formula  space group  method  result
LiTl2Rh3F12  R-3m  r2SCAN  nearest neighbours (Rh–F) 1.96 Å; nearest neighbours (Li–F) 2.01 Å; nearest neighbours (Tl–F) 2.81 Å
Ta2Ru3Pd3  Pmmm  r2SCAN  nearest neighbours (Ta–Ru) 2.69 Å; nearest neighbours (Pd–Pd) 2.72 Å; nearest neighbours (Ru–Pd) 2.72 Å
NaTlPb2Br6  R3  r²SCAN+rVV10  nearest neighbours (Na–Br) 2.96 Å; nearest neighbours (Pb–Br) 2.98 Å; nearest neighbours (Tl–Br) 3.22 Å
Sr6Cu3N5  P42mc  r2SCAN  nearest neighbours (Cu–N) 1.83 Å; nearest neighbours (Sr–N) 2.50 Å
Sr4Pd3Ge  Pmm2  r2SCAN  nearest neighbours (Pd–Ge) 2.51 Å; nearest neighbours (Pd–Pd) 2.77 Å; nearest neighbours (Sr–Pd) 3.07 Å; nearest neighbours (Sr–Ge) 3.13 Å
Ni2GeSe3  Imm2  r2SCAN  nearest neighbours (Ni–Se) 2.30 Å; nearest neighbours (Ge–Se) 2.47 Å
orthorhombic CuSe  -  r²SCAN+rVV10  nearest neighbours (Cu–Se) 2.29 Å
CrAu14Zn  Amm2  r2SCAN  nearest neighbours (Au–Zn) 2.81 Å; nearest neighbours (Cr–Au) 2.82 Å; nearest neighbours (Au–Au) 2.85 Å
HfV8W3  P3m1  r2SCAN  nearest neighbours (V–V) 2.45 Å; nearest neighbours (V–W) 2.82 Å; nearest neighbours (Hf–V) 2.93 Å
AgBiSeS  P63mc  r²SCAN+rVV10  nearest neighbours (Ag–S) 2.45 Å; nearest neighbours (Ag–Se) 2.70 Å; nearest neighbours (Bi–S) 2.77 Å
K2Na2ThSe4  C2/m  r²SCAN+rVV10  nearest neighbours (Na–Se) 2.84 Å; nearest neighbours (Th–Se) 2.89 Å; nearest neighbours (K–Se) 3.22 Å
VMn2Ga5  I4/mmm  r2SCAN  nearest neighbours (Mn–Ga) 2.59 Å; nearest neighbours (V–Ga) 2.76 Å
SrAlSn3  I4mm  r2SCAN  nearest neighbours (Al–Sn) 2.71 Å; nearest neighbours (Sr–Al) 3.56 Å
Gd3YAu4  Pmm2  r2SCAN  nearest neighbours (Gd–Au) 3.01 Å; nearest neighbours (Au–Au) 3.02 Å; nearest neighbours (Y–Au) 3.03 Å
AgGeF5  C2/c  r2SCAN  nearest neighbours (Ge–F) 1.77 Å; nearest neighbours (Ag–F) 2.53 Å
Sc6PdIn2  P-62m  r2SCAN  nearest neighbours (Sc–Pd) 2.71 Å; nearest neighbours (Sc–In) 3.08 Å
LaCmO2Br2  P4mm  r²SCAN+rVV10  nearest neighbours (Cm–O) 2.34 Å; nearest neighbours (La–O) 2.38 Å; nearest neighbours (Cm–Br) 3.24 Å; nearest neighbours (La–Br) 3.24 Å
Ta2MnPd9  P4/mmm  r2SCAN  nearest neighbours (Ta–Pd) 2.68 Å; nearest neighbours (Pd–Pd) 2.75 Å; nearest neighbours (Mn–Pd) 2.78 Å
YAg5Cl8  I-4  r2SCAN  nearest neighbours (Ag–Cl) 2.64 Å; nearest neighbours (Y–Cl) 2.67 Å
CrPd8Pt2  C2/m  r2SCAN  nearest neighbours (Pd–Pd) 2.72 Å; nearest neighbours (Cr–Pd) 2.73 Å; nearest neighbours (Pt–Pt) 2.75 Å
U3HfZr2N6  C2/m  r2SCAN  nearest neighbours (Hf–N) 2.25 Å; nearest neighbours (Zr–N) 2.29 Å; nearest neighbours (U–N) 2.46 Å
ZnGe2Cl6  C2/c  r²SCAN+rVV10  nearest neighbours (Zn–Cl) 2.27 Å; nearest neighbours (Ge–Cl) 2.31 Å
Tl2AgCu2F7  I4/mmm  r2SCAN  nearest neighbours (Cu–F) 1.90 Å; nearest neighbours (Ag–F) 2.75 Å; nearest neighbours (Tl–F) 2.86 Å
RbAgSrCl4  P21/m  r²SCAN+rVV10  nearest neighbours (Ag–Cl) 2.46 Å; nearest neighbours (Sr–Cl) 2.90 Å; nearest neighbours (Rb–Cl) 3.12 Å